First-principles data

cubic TaOs3 (space group Pm-3m, cubic) | r2SCAN | density ρ 20.94 g/cm^3 | ΔE vs. competing phases 45 meV/atom | E_coh per atom 8.23 eV/atom | total density of states (TDOS) at E_F 0.97 per eV per atom
Sc4AlN3 (space group P63/mmc) | r2SCAN | density ρ 3.76 g/cm^3 | ΔE vs. competing phases 38 meV/atom | E_coh per atom 5.99 eV/atom | total density of states (TDOS) at E_F 0.25 per eV per atom
YMoAlC (space group Pbcm) | r2SCAN | density ρ 5.62 g/cm^3 | ΔE vs. competing phases -2 meV/atom | E_coh per atom 5.71 eV/atom | total density of states (TDOS) at E_F 0.24 per eV per atom
monoclinic CaAg4MgO4 (space group C2, monoclinic) | r2SCAN | density ρ 5.37 g/cm^3 | ΔE vs. competing phases 128 meV/atom | E_coh per atom 3.88 eV/atom
Zr5Ge2Sb2 (space group Cmcm) | r2SCAN+rVV10 | density ρ 7.68 g/cm^3 | ΔE vs. competing phases 1 meV/atom | E_coh per atom 5.78 eV/atom | total density of states (TDOS) at E_F 0.37 per eV per atom
orthorhombic Mn2TiO6 (space group Pnnm, orthorhombic) | r2SCAN | density ρ 4.88 g/cm^3 | ΔE vs. competing phases 13 meV/atom | E_coh per atom 5.57 eV/atom
orthorhombic Ni2Pd2Cu (space group Cmmm, orthorhombic) | r2SCAN | density ρ 10.3 g/cm^3
tetragonal In2SnTe (space group I-42d, tetragonal) | r2SCAN+rVV10 | density ρ 5.51 g/cm^3 | ΔE vs. competing phases 21 meV/atom | E_coh per atom 3.02 eV/atom
a-(La2O3)0.379(SiO2)0.621 | r2SCAN+rVV10 (remark: a learned potential made the glass) | density ρ 4.84 g/cm^3
amorphous Si81Sr19 oxynitride with 57% N | r2SCAN+rVV10 (remark: a learned potential made the glass) | density ρ 3.142 g/cm^3 | Young modulus 125.017 GPa | cation coordination number (mean) 4.552 | average bond length 1.991 Å | formation energy per atom (E_form) -1.930 eV/atom
orthorhombic CdInBr3 (space group Pnma, orthorhombic) | r2SCAN+rVV10 | density ρ 5.26 g/cm^3 | ΔE vs. competing phases -2 meV/atom | E_coh per atom 2.59 eV/atom
CdZnSe2 (space group P-4m2) | r2SCAN | density ρ 5.44 g/cm^3 | ΔE vs. competing phases 15 meV/atom | E_coh per atom 2.69 eV/atom
Ca5LaGe3 (space group Imm2) | r2SCAN | density ρ 3.31 g/cm^3 | ΔE vs. competing phases 34 meV/atom | E_coh per atom 3.59 eV/atom | total density of states (TDOS) at E_F 0.49 per eV per atom
cubic U4Ru7B6 (space group Im-3m, cubic) | r2SCAN | density ρ 12.50 g/cm^3 | ΔE vs. competing phases 213 meV/atom | E_coh per atom 6.37 eV/atom | total density of states (TDOS) at E_F 0.50 per eV per atom
Ti3MnFe2C (space group Fd-3m) | r2SCAN | density ρ 5.98 g/cm^3 | E_coh per atom 5.25 eV/atom | total density of states (TDOS) at E_F 0.76 per eV per atom
orthorhombic Cs2Ba3O (space group Pmmn, orthorhombic) | r2SCAN | density ρ 2.62 g/cm^3 | ΔE vs. competing phases 90 meV/atom | E_coh per atom 2.56 eV/atom | total density of states (TDOS) at E_F 1.04 per eV per atom